Simulation summary

## orthorhombic strontium stannate (010)/rhombohedral cuprous chromite (1-102) junction
r2SCAN+rVV10 results
work of separation: 2.23 J m⁻²
minimum interfacial distance: 1.97 Å
interface dipole potential: -0.51 eV

## orthorhombic Ba$_2$ZnSb$_2$(110)/hexagonal SrIn$_2$P$_2$(0001) junction
r2SCAN+rVV10 results
work of separation: 0.851 J m⁻²
minimum interfacial distance: 3.06 Å
interface dipole potential: -2.14 eV